Task: estimate the r²SCAN result for In6WO12 in R-3.
Answer: atomic volume 16.0 Å^3/atom

Q: What does r²SCAN give for Sr4LaIn5 in P4/mmm?
A: The atomic volume is 32.9 Å^3/atom.

Q: What does r²SCAN+rVV10 give for KSmTe2 in No. 166?
A: The atomic volume is 36.0 Å^3/atom.

Task: estimate the r²SCAN+rVV10 result for Mg2HgO3 in No. 12.
Answer: atomic volume 11.6 Å^3/atom

Q: What does LAK give for TiMoVCrC2 in No. 99?
A: The atomic volume is 11.5 Å^3/atom.

Q: What does SevenNet-l3i5 (machine-learned potential) give for CsRbC2N2 in No. 6 (1 + 1 superlattice)?
A: The atomic volume is 24.4 Å^3/atom.

Task: estimate the r²SCAN+rVV10 result for Sr2SnSbS5 in No. 36.
Answer: atomic volume 25.1 Å^3/atom

Q: What does r²SCAN+rVV10 give for Ba2CeAlS5 in No. 36?
A: The atomic volume is 26.9 Å^3/atom.

Q: What does r²SCAN+U give for RbFeScF6 in No. 5?
A: The atomic volume is 17.6 Å^3/atom.

Task: estimate the r²SCAN result for GdTi2Mn3 in P4/mmm (remark: not the ground state; doubtful).
Answer: atomic volume 18.0 Å^3/atom

Q: What does GGA-PBEsol give for Cs2Mg2Zn6As3P3 in No. 42 (Fmm2 order with 57% unlike pairs)?
A: The atomic volume is 22.4 Å^3/atom.

Task: estimate the r²SCAN result for MnFeGa in No. 194.
Answer: atomic volume 13.3 Å^3/atom